With DFT (PBEsol), we obtain for hexagonal PtSn₂Ti₆ (P6̄2m) a volume of the conventional unit cell (Z = 1) of 159.0 Å³.
With DFT (r2SCAN), we obtain for triclinic Zr₅Ge₃B (P1̄) a volume of the conventional unit cell of 329.4 Å³, a number of formula units Z of 2 and a volume per atom of 18.30 Å³.
With PET-OMat-S (machine-learned potential), we obtain for Co3Al (P-3m1) (remark: not the ground state) a volume of the conventional unit cell of 46.22 Å³ and a number of formula units Z of 1.
With EAM (force field), we obtain for monoclinic Al₂CuAu₆ (C2/m) a volume of the conventional unit cell of 301.1 Å³ and a number of atoms in the cell of 18.
Calculations on tetragonal Pd₃Te (I4̄) with DFT (r2SCAN) yield a volume of the conventional unit cell of 556.8 Å³ and a number of atoms in the cell of 32.
Calculations on tetragonal Cd₃PbSe₄ (I4̄2m) with SevenNet-0+D3(BJ) (machine-learned potential) yield a volume of the conventional unit cell of 496.3 Å³ and a number of atoms in the cell of 16.
Calculations on orthorhombic Fe₂S₃ (Imm2) with DFT (r2SCAN) yield a volume of the conventional unit cell of 212.7 Å³ and a number of formula units Z of 2.
Calculations on CsSr2LaRu4Ir4Si4As4 (P4/mmm) with DFT (r2SCAN) yield a volume of the conventional unit cell of 396.0 Å³, a number of atoms in the cell of 20 and a volume per atom of 19.80 Å³.
Calculations on LiCu3S2 (R3m) with hybrid DFT (HSE06) yield a volume of the conventional unit cell (hexagonal axes) of 261.0 Å³ and a number of formula units Z of 3.
Calculations on rhombohedral NiBr₂ (R3̄m) with rev-vdW-DF2 yield a volume of the conventional unit cell (hexagonal axes, Z = 3) of 205.5 Å³.
With DFT (r2SCAN), we obtain for orthorhombic Sn₃Fe₂Mn (Cmmm) a volume of the conventional unit cell (12 atoms) of 225.7 Å³ and a volume per atom of 18.81 Å³.
With DFT (r2SCAN), we obtain for Fe5Co2Al7 (Cmmm) a volume of the conventional unit cell (Z = 2) of 341.9 Å³ and a volume per atom of 12.21 Å³.
With DFT (r2SCAN), we obtain for ScTi3As2 (I4mm) a volume of the conventional unit cell (Z = 2) of 202.7 Å³ and a volume per atom of 16.89 Å³.
Calculations on tetragonal Hg₅S₄Te (I4̄m2) with HISS yield a volume of the conventional unit cell of 542.1 Å³ and a number of formula units Z of 2.
Calculations on rhombohedral Ga₂MgAs₂ (R3̄m) with r²SCAN+rVV10 yield a volume of the conventional unit cell (hexagonal axes, 15 atoms) of 314.4 Å³ and a volume per atom of 20.96 Å³.
Calculations on monoclinic BaAl₂O₇B₂ (Cm) with DFT (r2SCAN) yield a volume of the conventional unit cell of 353.3 Å³, a number of atoms in the cell of 24 and a volume per atom of 14.72 Å³.
Calculations on hexagonal BiAuCa (P6₃/mmc) with DFT (PBEsol) yield a volume of the conventional unit cell (Z = 2) of 158.8 Å³.
With DFT (PBEsol), we obtain for CsInTe2 (C2) a volume of the conventional unit cell (16 atoms) of 789.6 Å³.
Calculations on orthorhombic Pt₃Zr₃GeSi₂ (Imm2) with DFT (PBEsol) yield a volume of the conventional unit cell (Z = 2) of 339.0 Å³.
With rev-vdW-DF2, we obtain for orthorhombic RhP (Cmcm) a volume of the conventional unit cell of 124.2 Å³, a number of formula units Z of 4 and a volume per atom of 15.52 Å³.
With PET-OMat-S (machine-learned potential), we obtain for La2Sc3 (R-3m) a volume of the conventional unit cell (hexagonal axes, 15 atoms) of 434.2 Å³.
With r²SCANh, we obtain for triclinic Sb₃₂O₄₇Se (P1) a volume of the conventional unit cell of 1418 Å³ and a number of formula units Z of 1.
With revPBE0, we obtain for rhombohedral Au₃Na₂KP₂ (R3̄m) a volume of the conventional unit cell (hexagonal axes, 24 atoms) of 587.2 Å³.
Calculations on Ta3NbNi8 (P3m1) with DFT (r2SCAN) yield a volume of the conventional unit cell of 151.6 Å³, a number of formula units Z of 1 and a volume per atom of 12.63 Å³.